Computed values

Within HSE06+BSE, CaC2-II in C2/c is found to have an exciton binding energy (lowest direct state) of 0.692 eV and a real part of the complex refractive index at 589 nm with excitonic effects of 2.090. As measured, CaC2 (I4/mmm) has a refractive index of 1.75.
Within DFT (r2SCAN), Mg2Ir5GaB2 in P4/mbm is found to have a D_calc of 14.15 g cm⁻³, a signed distance to the hull of all other phases (positive above) of -88 meV/atom, a cohesive energy Ec of 6.01 eV/atom and a density of states at the Fermi level of 0.22 per eV per atom.
Sb(0001)/MgBr2(0001), lattice match 2 was studied in r2SCAN+rVV10, where its shortest nearest-neighbour distance across the interface equals 3.80 Å and its dipole potential step across the interface equals 0.204 eV.
ScCuIn in P-6m2 was studied in DFT (r2SCAN), where its magnitude of e²qQ/h at the Cu site equals 24.1 MHz, its highest zero-field quadrupole resonance frequency of the Cu nuclei equals 12.1 MHz, its electric field gradient Vzz at In equals 17.5 ×10²¹ V/m², its In quadrupolar asymmetry parameter ηQ equals 0.00, its magnitude of e²qQ/h at the In site equals 327 MHz and its highest zero-field quadrupole resonance frequency of the In nuclei equals 54.5 MHz.
Ti2Ir2In in P4/mbm was studied in DFT (r2SCAN), where its volume-normalised absorption cross-section of a small spherical particle in water over 400–700 nm equals 10 μm²/μm³ and its volume-normalised absorption cross-section of a small spherical particle in water over 700–1350 nm equals 4.0 μm²/μm³.
Within DFT (r2SCAN), Zr3N2 in Immm is found to have a total magnetic moment per atom of 0.00 μB per atom.
Within r2SCAN + SOC, AgAlSnSe4 in I-4 is found to have an intrinsic electron or hole concentration at 900 K of 6.5e+15 cm^-3.
Within DFT (r2SCAN), Nb at infinite dilution in BaAu3Ge in P4/nmm (remark: it replaces Au) is found to have a solution enthalpy at the solid solubility limit of 1.83 eV, a volume change ΔV of 6.6 Å³ per solute atom and a magnetic moment m of the solute of 1.0 Bohr magnetons.
AgZn4Sn in F-43m was studied in DFT (r2SCAN), where its Fermi-level density of states g(EF) in the presence of SOC equals 0.27 per eV per atom.
NiPd2Sb6 in P-31m was studied in DFT (r2SCAN), where its electric field gradient Vzz at Ni equals -3.85 ×10²¹ V/m², its Ni quadrupolar asymmetry parameter ηQ equals 0.00, its magnitude of e²qQ/h at the Ni site equals 15.1 MHz, its highest zero-field quadrupole resonance frequency of the Ni nuclei equals 7.54 MHz, its electric field gradient Vzz at Pd equals -1.12 ×10²¹ V/m² and its Pd quadrupolar asymmetry parameter ηQ equals 0.00.
CsBa2(N3)5 in Pnma was studied in r2SCAN shifted to the HSE06 gap, where its threshold energy for direct absorption of 1 per micrometer equals 5.41 eV, its calculated onset energy in excess of the band gap Eg equals 0.22 eV, its threshold energy for direct absorption of 10 per micrometer equals 5.60 eV, its direct optical absorption coefficient α at λ = 589 nm equals 0.00 per μm and its ideal solar cell efficiency η (thickness L = 0.5 μm, direct absorption) equals 0.0 %.
A film, in (001) orientation, of YMnGe (thickness t ≈ 14 Å (ordered-cell indices), La substitution at the outermost Y sites) was studied in DFT (r2SCAN) (remark: doubtful), where its work function φ equals 2.83 eV.